Calculations on a substitutional nitrogen impurity at the oxygen site in Tb₃WO₆(BO₃) (P6₃) (multiplicity 6, Wyckoff letter c, fractional position 0.13, 0.62, 0.22) with r2SCAN with HSE06 band edges (remark: 4f levels left out) yield a charge-state transition level (0/-1) referenced to the VBM of 1.98 eV and a charge-state transition level (0/-1) under the CBM of 2.89 eV.
With HSE06, we obtain for silver in an interstitial position in a-Al₀.₅N₀.₅ (arithmetic mean over sites) (remark: this method failed its lab check in oxides; a learned potential made the glass; the carrier often lies away from the defect) a charge-state transition level (+1/-1) referenced to the VBM of 2.82 eV and a charge-state transition level (+1/-1) under the CBM of 0.69 eV.
With HSE06, we obtain for N on Si's site in BaSi2O2N2 (Pbcn) a charge-state transition level (+1/-1) referenced to the VBM of 2.44 eV, a charge-state transition level (+1/-1) under the CBM of 1.99 eV, a charge-state transition level (-1/-2) referenced to the VBM of 3.31 eV and a charge-state transition level (-1/-2) under the CBM of 1.13 eV.
With DD-RSH-CAM, we obtain for hydrogen in an interstitial position in Hg₂ZnS₃ (Cmc2₁) a charge-state transition level (+1/0) referenced to the VBM of 1.59 eV and a charge-state transition level (+1/0) under the CBM of 0.00 eV.
Calculations on Se vacancy in Ca2Bi2Se5 (P-3m1) (site 2d at 1/3 2/3 0.41) with r2SCAN+rVV10 with HSE06 band edges yield a charge-state transition level (0/-2) referenced to the VBM of 1.34 eV and a charge-state transition level (0/-2) under the CBM of 0.10 eV.
Calculations on a silicon-site vacancy in silicon carbide (P3m1) (on the 1b lattice site, (x, y, z) = (1/3, 2/3, 0.2)) with r2SCAN with HSE06 band edges yield a charge-state transition level (+2/+1) referenced to the VBM of 1.37 eV, a charge-state transition level (+2/+1) under the CBM of 1.26 eV, a charge-state transition level (-1/-2) referenced to the VBM of 2.52 eV and a charge-state transition level (-1/-2) under the CBM of 0.11 eV.
With HSE06, we obtain for N on S's site in Er2HfS5 (Pnma) (site 8d at 0.1 0.04 0.66) (remark: further charges may be stable; 4f levels left out) a charge-state transition level (+1/-1) referenced to the VBM of 0.60 eV and a charge-state transition level (+1/-1) under the CBM of 1.48 eV.
Calculations on In vacancy in luzonite-type InGa3P4 (P-43m) with HSE06 (remark: further charges may be stable) yield a charge-state transition level (+3/+1) referenced to the VBM of 0.65 eV, a charge-state transition level (+3/+1) under the CBM of 1.39 eV, a charge-state transition level (+1/-2) referenced to the VBM of 1.01 eV, a charge-state transition level (+1/-2) under the CBM of 1.04 eV, a charge-state transition level (-2/-3) referenced to the VBM of 1.10 eV and a charge-state transition level (-2/-3) under the CBM of 0.95 eV.
With r2SCAN with HSE06 band edges, we obtain for a substitutional magnesium impurity at the copper site in Cu₂ZnSnSeS₃ (P1) (Wyckoff position 1a (0.21, 0.74, 0.47)) a charge-state transition level (+1/0) referenced to the VBM of 1.14 eV and a charge-state transition level (+1/0) under the CBM of 0.01 eV.
With r2SCAN with HSE06 band edges, we obtain for a substitutional gallium impurity at the titanium site in potassium metatitanate (Cmcm) a charge-state transition level (0/-1) referenced to the VBM of 1.98 eV and a charge-state transition level (0/-1) under the CBM of 3.21 eV.
Calculations on Y vacancy in half-Heusler YPdBi (F-43m) with r2SCAN with HSE06 band edges yield a charge-state transition level (0/-1) referenced to the VBM of 0.01 eV, a charge-state transition level (0/-1) under the CBM of 0.30 eV, a charge-state transition level (-1/-2) referenced to the VBM of 0.04 eV, a charge-state transition level (-1/-2) under the CBM of 0.27 eV, a charge-state transition level (-2/-3) referenced to the VBM of 0.08 eV and a charge-state transition level (-2/-3) under the CBM of 0.22 eV.
Calculations on a substitutional aluminum impurity at the zinc site in MgZnSe₂ (Pmc2₁) with r2SCAN+rVV10 with HSE06 band edges yield a charge-state transition level (+1/0) referenced to the VBM of 2.96 eV and a charge-state transition level (+1/0) under the CBM of 0.04 eV.
With r2SCAN with HSE06 band edges, we obtain for a silicon-site vacancy in Cu₂MgSiSeS₃ (Cm) (remark: further charges may be stable) a charge-state transition level (+2/+1) referenced to the VBM of 0.56 eV, a charge-state transition level (+2/+1) under the CBM of 2.12 eV, a charge-state transition level (-1/-2) referenced to the VBM of 1.55 eV, a charge-state transition level (-1/-2) under the CBM of 1.13 eV, a charge-state transition level (-2/-3) referenced to the VBM of 2.13 eV and a charge-state transition level (-2/-3) under the CBM of 0.56 eV.
Calculations on an oxygen-site vacancy in Li₆Ho(BO₃)₃ (P2₁/c) (4e site (0.41, 0.55, 0.32)) with r2SCAN with HSE06 band edges (remark: 4f levels left out) yield a charge-state transition level (+2/+1) referenced to the VBM of 3.02 eV, a charge-state transition level (+2/+1) under the CBM of 3.57 eV, a charge-state transition level (+1/0) referenced to the VBM of 3.38 eV, a charge-state transition level (+1/0) under the CBM of 3.21 eV, a charge-state transition level (0/-1) referenced to the VBM of 6.12 eV and a charge-state transition level (0/-1) under the CBM of 0.47 eV.
With DD-RSH-CAM, we obtain for a substitutional oxygen impurity at the nitrogen site in lithium azide (C2/m) (on the 4i (0.38, 0, 0.26) site) a charge-state transition level (+1/0) referenced to the VBM of 2.84 eV, a charge-state transition level (+1/0) under the CBM of 4.19 eV, a charge-state transition level (0/-1) referenced to the VBM of 3.47 eV, a charge-state transition level (0/-1) under the CBM of 3.56 eV, a charge-state transition level (-1/-2) referenced to the VBM of 5.67 eV and a charge-state transition level (-1/-2) under the CBM of 1.36 eV.
With r2SCAN with HSE06 band edges, we obtain for a substitutional lithium impurity at the strontium site in SrCaSn (Pnma) a charge-state transition level (0/-1) referenced to the VBM of 0.01 eV and a charge-state transition level (0/-1) under the CBM of 0.66 eV.